First-principles data

With vdW-DF-C09, we obtain for tetragonal In12AuPtSr2 in I4/mmm a unit cell volume of 838.0 Å³, a number of formula units Z of 2 and a volume per atom of 26.19 Å³.

With r²SCAN+rVV10, we obtain for tetragonal AlInZnS4 in I-4 a cell volume V (Z = 2) of 311.9 Å³.

Calculations on orthorhombic TiSiO4 in Cmmm with DFT (r2SCAN) yield a unit cell volume (Z = 2) of 109.4 Å³ and a volume per atom of 9.115 Å³.

With DFT (r2SCAN), we obtain for cubic Np in Im-3m a volume of the conventional unit cell of 34.37 Å³ and a number of atoms in the cell of 2.

With DFT (r2SCAN), we obtain for orthorhombic AlZnZrGe in Pmmm a cell volume V of 67.60 Å³ and a number of formula units Z of 1.

Calculations on orthorhombic HfPSe in Immm with r²SCAN+SOC yield a unit cell volume (12 atoms) of 226.3 Å³.

Calculations on cubic Pt6ZrY in Fm-3m with DFT (r2SCAN) yield a volume of the conventional unit cell (32 atoms) of 533.8 Å³.

Calculations on tetragonal Sn2YLi in I4/mmm with DFT (PBEsol) yield a unit cell volume of 185.4 Å³, a number of formula units Z of 2 and a volume per atom of 23.17 Å³.

Calculations on LuAuO2 in P63/mmc with hybrid DFT (HSE06) yield a unit cell volume of 126.3 Å³, a number of formula units Z of 2 and a volume per atom of 15.79 Å³.

Calculations on tetragonal SrBaNa2As2 in P-4m2 with SCAN+rVV10 yield a volume of the conventional unit cell (6 atoms) of 194.5 Å³.

With DFT (r2SCAN), we obtain for Ti2TaTl in Fm-3m a volume of the conventional unit cell (16 atoms) of 291.5 Å³.

With DFT (r2SCAN), we obtain for orthorhombic W2NbC2N in Amm2 a unit cell volume of 127.1 Å³, a number of formula units Z of 2 and a volume per atom of 10.59 Å³.

Calculations on tetragonal Ti2CTe2 in I4/mmm with rev-vdW-DF2 yield a cell volume V of 223.1 Å³ and a number of atoms in the cell of 10.

Calculations on rocksalt CsCl with PET-OMat-S+D3(BJ) (machine-learned potential) yield a unit-cell volume of 339.7 Å³, a number of formula units Z of 4 and a volume per atom of 42.46 Å³.

Calculations on triclinic C16H15CdClN2O2S in P-1 with r²SCAN+rVV10 yield a unit cell volume (76 atoms) of 817.0 Å³.

Calculations on W2CSi in Pmn21 with r²SCAN+SOC yield a conventional cell volume (Z = 2) of 103.4 Å³.

With r²SCAN+rVV10, we obtain for RbCaBr2Cl in P4/mbm a unit cell volume of 333.3 Å³ and a number of formula units Z of 2.

With PET-OMat-S (machine-learned potential), we obtain for orthorhombic V2Hf2CN2 in Imm2 a volume of the unit cell of 165.4 Å³, a number of formula units Z of 2 and a volume per atom of 11.81 Å³.

Calculations on orthorhombic PtNi2Fe in Pmmm with EAM (force field) yield a volume of the unit cell of 46.15 Å³, a number of atoms in the cell of 4 and a volume per atom of 11.54 Å³.

Calculations on monoclinic Ni5Fe in C2/m with MACE-MPA-0 (machine-learned potential) yield a unit cell volume (12 atoms) of 133.0 Å³.

With DFT (PBEsol), we obtain for W2Al2S5O3 in Imm2 a unit cell volume (24 atoms) of 357.8 Å³.

With hybrid DFT (HSE06), we obtain for tetragonal InAlLa2Mg4O2 in I4/mmm a unit cell volume of 409.7 Å³ and a number of formula units Z of 2.

With GFN1-xTB (tight binding), we obtain for trigonal Ge5C3 in P3m1 a cell volume V (8 atoms) of 123.8 Å³.

Calculations on Co3Ga2Al in P4/mmm with DFT (r2SCAN) yield a unit cell volume of 69.24 Å³ and a number of atoms in the cell of 6.

Calculations on monoclinic YbBrCl2 in C2/m with r²SCAN+rVV10 yield a volume of the unit cell (Z = 4) of 477.9 Å³.

With DFT (r2SCAN), we obtain for tetragonal Sn4AgAu in P4/mmm a unit-cell volume (6 atoms) of 152.6 Å³.

Calculations on pyroxene NaGe2VO6 with r²SCAN+U yield a volume of the conventional unit cell of 463.2 Å³ and a number of formula units Z of 4.

Calculations on rhombohedral OsRbF6 in R-3m with DFT (r2SCAN) yield a unit cell volume (hexagonal axes) of 395.0 Å³, a number of formula units Z of 3 and a volume per atom of 16.46 Å³.

Calculations on hexagonal Ga3PtFe2U3 in P-6 with DFT (r2SCAN) (remark: doubtful: the cell isn't fully relaxed) yield a volume of the conventional unit cell (Z = 1) of 163.1 Å³ and a volume per atom of 18.13 Å³.

Calculations on orthorhombic Si2GeO6 in C222 with DFT (PBEsol) yield a conventional cell volume of 262.2 Å³ and a number of atoms in the cell of 18.

Calculations on zincblende FeAs with DFT (r2SCAN) yield a volume of the unit cell (8 atoms) of 169.0 Å³ and a volume per atom of 21.13 Å³.

With DFT (r2SCAN), we obtain for tetragonal Ti4Ca2SrBaO12 in I4/mmm a unit cell volume of 475.4 Å³, a number of formula units Z of 2 and a volume per atom of 11.89 Å³.